At the r²SCAN level, Ca2LaTaO6 (Pc) shows an isochoric heat capacity C_V at T = 50 K of 36 J/(mol K), an isochoric heat capacity C_V at T = 100 K of 91 J/(mol K), an isochoric heat capacity C_V at T = 200 K of 166 J/(mol K), an isochoric heat capacity C_V at T = 298 K of 201 J/(mol K), an isochoric heat capacity C_V at T = 600 K of 235 J/(mol K) and an isochoric heat capacity C_V at T = 1000 K of 244 J/(mol K).
At the r²SCAN level, tetragonal BaCoAuP (No. 129) shows a hull distance of 85 meV atom⁻¹, an atomisation energy per atom of 4.15 eV atom⁻¹, an electronic density of states at the Fermi level N(E_F) of 0.57 per eV per atom, a band-structure Sommerfeld coefficient γ_band of 5.32 mJ/(mol K²), a density ρ of 8.22 g cm⁻³ and a ΔH_f (incl. SOC) of -0.758 eV atom⁻¹.
According to PBEsol+DMFT, cubic TaMn (No. 221) has a Sommerfeld constant of 1.350 mJ/(mol K²).
At the r²SCAN level, orthorhombic Y₇Ru₂Se₂ (No. 44) shows a hull distance of 24 meV atom⁻¹, an atomisation energy per atom of 5.14 eV atom⁻¹, an electronic density of states at the Fermi level N(E_F) of 0.54 per eV per atom, a band-structure Sommerfeld coefficient γ_band of 14.1 mJ/(mol K²) and a density ρ of 5.93 g cm⁻³.
At the PBEsol+DMFT level, Fe₂AlB₂ MAB phase (uniaxial strain ∥ [100]: +2.4%) shows a Sommerfeld constant of 31.510 mJ/(mol K²).
According to r²SCAN, YMgAu2Zn2 (P-3m1) has a hull distance of 0.0 meV atom⁻¹, an atomisation energy per atom of 3.21 eV atom⁻¹, an electronic density of states at the Fermi level N(E_F) of 0.42 per eV per atom, a band-structure Sommerfeld coefficient γ_band of 5.88 mJ/(mol K²), a density ρ of 9.33 g cm⁻³ and a ΔH_f (incl. SOC) of -0.629 eV atom⁻¹.
According to GGA-PBEsol, cubic SiN₂ (No. 205) has a lowest optical-branch frequency at the BZ center (negative for an imaginary mode) of 402.2 1/cm, a direction-averaged CLTE at 300 K of 3.127 ppm/K, a Grüneisen parameter at 300 K of 1.167, a C_p at 300 K of 36.18 J/(mol K) and an absolute entropy at 298.15 K of 18.165 J/(mol K).
According to r²SCAN+U, tetragonal CaNiO₃ (No. 140) has a hull distance of 113 meV atom⁻¹, an electronic density of states at the Fermi level N(E_F) of 0.23 per eV per atom, a band-structure Sommerfeld coefficient γ_band of 2.75 mJ/(mol K²) and a density ρ of 4.69 g cm⁻³.
According to r²SCAN, SrHg2 (P6/mmm) has a hull distance of 0.0 meV atom⁻¹, an atomisation energy per atom of 1.47 eV atom⁻¹, an electronic density of states at the Fermi level N(E_F) of 0.54 per eV per atom, a band-structure Sommerfeld coefficient γ_band of 3.81 mJ/(mol K²), a density ρ of 9.45 g cm⁻³ and a ΔH_f (incl. SOC) of -0.623 eV atom⁻¹.
According to r²SCAN+rVV10, Ga₃₀As₅S₆₅ glass (remark: a learned potential made the glass) has a phonon entropy S_ph (T = 300 K) of 3.68 k_B per atom and a vibrational zero-point energy of 40.9 meV atom⁻¹.
According to PBEsol+DMFT, FeAl (R-3m) (remark: not the ground state) has a Sommerfeld constant of 45.06 mJ/(mol K²).
According to r²SCAN, cubic Ta₂Rh₆B (No. 225) has a hull distance of 3 meV atom⁻¹, an atomisation energy per atom of 6.71 eV atom⁻¹, an electronic density of states at the Fermi level N(E_F) of 0.53 per eV per atom, a band-structure Sommerfeld coefficient γ_band of 11.25 mJ/(mol K²), a density ρ of 13.32 g cm⁻³ and a ΔH_f (incl. SOC) of -0.626 eV atom⁻¹.
At the r²SCAN level, rhombohedral AuSn₂S (No. 166) shows a hull distance of 102 meV atom⁻¹, an atomisation energy per atom of 3.43 eV atom⁻¹, an electronic density of states at the Fermi level N(E_F) of 0.39 per eV per atom, a band-structure Sommerfeld coefficient γ_band of 3.68 mJ/(mol K²), a density ρ of 8.46 g cm⁻³ and a ΔH_f (incl. SOC) of -0.203 eV atom⁻¹.
According to PBEsol+DMFT, monoclinic NiFe₂Se₄ (No. 12) has a Sommerfeld constant of 34.398 mJ/(mol K²).
According to r²SCAN, cubic HfTi₇N₈ (No. 225) has a hull distance of 19 meV atom⁻¹, an atomisation energy per atom of 6.76 eV atom⁻¹, an electronic density of states at the Fermi level N(E_F) of 0.43 per eV per atom, a band-structure Sommerfeld coefficient γ_band of 16.2 mJ/(mol K²), a density ρ of 6.64 g cm⁻³ and a ΔH_f (incl. SOC) of -1.920 eV atom⁻¹.
At the r²SCAN level, tetragonal SrIn₆Ga₂ (No. 123) shows an atomisation energy per atom of 2.62 eV atom⁻¹, an electronic density of states at the Fermi level N(E_F) of 0.43 per eV per atom, a band-structure Sommerfeld coefficient γ_band of 9.18 mJ/(mol K²) and a density ρ of 6.61 g cm⁻³.
According to r²SCAN+U, triclinic K₂UCl₆ (No. 2) has an isochoric heat capacity C_V at T = 50 K of 105.3 J/(mol K), an isochoric heat capacity C_V at T = 100 K of 167.4 J/(mol K), an isochoric heat capacity C_V at T = 200 K of 205.2 J/(mol K), an isochoric heat capacity C_V at T = 298 K of 215.1 J/(mol K), an isochoric heat capacity C_V at T = 600 K of 222.3 J/(mol K) and an isochoric heat capacity C_V at T = 1000 K of 223.2 J/(mol K).
According to r²SCAN, monoclinic K₂Cu₂MgSe₄ (No. 12) has a hull distance of 64 meV atom⁻¹, an atomisation energy per atom of 3.25 eV atom⁻¹, an electronic density of states at the Fermi level N(E_F) of 0.65 per eV per atom, a band-structure Sommerfeld coefficient γ_band of 13.77 mJ/(mol K²) and a density ρ of 4.26 g cm⁻³.
According to harmonic phonons in HSE06 (as a correction to r²SCAN's), monoclinic Cu₂ZnGeSe₂S₂ (No. 5) has a vibrational entropy at 298 K (HSE06) of 267.2 J/(mol K), a C_V (298 K, harmonic, HSE06) of 184.8 J/(mol K), an ω_upper/ω_lower of the lowest phonon gap (HSE06, 1 if none) of 1.1, a HSE06 highest zone-center phonon frequency without the non-analytical correction of 369 1/cm, a HSE06 most negative phonon frequency (0 if no imaginary modes) of 0 1/cm and a minimum Γ-point optical mode frequency with the HSE06 hybrid functional (imaginary modes negative) of 70 1/cm.
According to PBEsol+DMFT, tetragonal Pt₂RhAl (No. 123) has a Sommerfeld constant of 6.304 mJ/(mol K²).
At the PET-OMAD-S (machine-learned potential) level, cubic Sc₆Ga₂O (No. 225) shows a lowest optical-branch frequency at the BZ center (negative for an imaginary mode) of 75.51 1/cm, a direction-averaged CLTE at 300 K of 11.93 ppm/K, a Grüneisen parameter at 300 K of 1.392, a C_p at 300 K of 207.90 J/(mol K) and an absolute entropy at 298.15 K of 264.69 J/(mol K).
At the r²SCAN level, cubic CoSnGe (No. 216) shows a hull distance of 145 meV atom⁻¹, an atomisation energy per atom of 3.88 eV atom⁻¹, an electronic density of states at the Fermi level N(E_F) of 0.48 per eV per atom, a band-structure Sommerfeld coefficient γ_band of 3.39 mJ/(mol K²), a density ρ of 8.13 g cm⁻³ and a ΔH_f (incl. SOC) of 0.076 eV atom⁻¹.
At the r²SCAN+U level, monoclinic Li₃Ni₂TiO₆ (No. 12) shows a hull distance of 51 meV atom⁻¹, an electronic density of states at the Fermi level N(E_F) of 0.26 per eV per atom, a band-structure Sommerfeld coefficient γ_band of 7.3 mJ/(mol K²) and a density ρ of 4.43 g cm⁻³.
At the a learned potential, harmonic, on a structure that the potential relaxed and DFT didn't level, Mg2GaSbN4 (Pc) shows an upper-to-lower edge frequency ratio of the lowest phonon band gap (machine-learning potential, 1 if no gap) of 1.16, a zero-point vibrational energy (ZPVE) from a machine-learning interatomic potential of 78.0 meV atom⁻¹ and a vibrational contribution to the entropy at T = 298 K (ML potential) of 124.8 J/(mol K).